- AgCu4Ta (space group F-43m, cubic): SevenNet-l3i5 (machine-learned potential) unit cell volume (Z = 4) 326.6 Å³
- AlSr2 (space group I4/mmm, tetragonal): r2SCAN unit cell volume (6 atoms) 233.6 Å³
- N2OTaY (space group P3_221, trigonal): MACE-MPA-0 (machine-learned potential) volume of the conventional unit cell 191.2 Å³, number of atoms in the cell 15, volume per atom 12.75 Å³
- NaO3V (space group R-3c, rhombohedral): r2SCAN unit cell volume (hexagonal axes, Z = 6) 302.1 Å³
- Fe3KO7Si (space group P312, trigonal): r2SCAN volume of the conventional unit cell 146.9 Å³, number of atoms in the cell 12
- AuV5 (space group Cmmm, orthorhombic): r2SCAN unit-cell volume 165.9 Å³, number of atoms in the cell 12
- PbSb2O6-type SrSb2O6 (space group P-31m): r2SCAN+rVV10 conventional cell volume 129.1 Å³, number of formula units Z 1, volume per atom 14.35 Å³
- Al5Mo (space group P6_322, hexagonal): AM05 unit cell volume 181.6 Å³, number of formula units Z 2, volume per atom 15.13 Å³
- La2NiSrTe5 (space group P2_1/m, monoclinic): r2SCAN conventional cell volume (Z = 4) 1176 Å³
- Na2PdH6 (space group Fm-3m): PET-OMat-S (machine-learned potential) conventional cell volume (36 atoms) 393.6 Å³, volume per atom 10.93 Å³
- AgLaTe2 (space group P2_12_12_1, orthorhombic): PBEsol unit cell volume 498.7 Å³, number of formula units Z 4
- B2MoTi2 (space group P4/mbm, tetragonal): r2SCAN+SOC volume of the unit cell (10 atoms) 114.6 Å³